| compound | symmetry | theory | remark | result |
|---|---|---|---|---|
| AlPtTm | #62 | r2SCAN | 4f levels left out | E above hull 0.0 meV per atom; N(EF) 0.39 per eV per atom; unrenormalized Sommerfeld coefficient γ0 2.79 mJ/(mol K²); ρ 11.44 g/cm³; formation energy per atom including spin-orbit coupling -1.277 eV atom⁻¹ |
| BaIrGa4 | Pmma | r2SCAN | - | E above hull 36 meV per atom; cohesive energy per atom 3.94 eV atom⁻¹; N(EF) 0.33 per eV per atom; unrenormalized Sommerfeld coefficient γ0 4.68 mJ/(mol K²); ρ 7.93 g/cm³; formation energy per atom including spin-orbit coupling -0.517 eV atom⁻¹ |
| Ni₂PdGe₂Si | #99 | PBEsol+DMFT | - | electronic specific heat coefficient 6.576 mJ/(mol K²) |
| TiW₃C₂Ge₂ | #156 | PBEsol+DMFT | - | electronic specific heat coefficient 6.888 mJ/(mol K²) |
| amorphous Hf95Zr5 oxide | - | r2SCAN+rVV10 | a learned potential made the glass | vibrational entropy at 300 K 2.44 k_B per atom; E_ZPE 67.6 meV per atom |
| Ni21InB20 | Pm-3m | r2SCAN | - | E above hull 5 meV per atom; cohesive energy per atom 5.57 eV atom⁻¹; N(EF) 0.40 per eV per atom; unrenormalized Sommerfeld coefficient γ0 39.5 mJ/(mol K²); ρ 7.21 g/cm³ |
| NiTi2O2(PO4)2 | P21/c | r2SCAN+U | - | 50 K vibrational entropy 9 J/(mol K); 100 K vibrational entropy 45 J/(mol K); 200 K vibrational entropy 140 J/(mol K); 298 K vibrational entropy 226 J/(mol K); 600 K vibrational entropy 429 J/(mol K); 1000 K vibrational entropy 604 J/(mol K) |
| ZnCu₂La₈ | #12 | r2SCAN | - | E above hull 10 meV per atom; cohesive energy per atom 3.82 eV atom⁻¹; N(EF) 0.95 per eV per atom; unrenormalized Sommerfeld coefficient γ0 24.5 mJ/(mol K²); ρ 6.52 g/cm³ |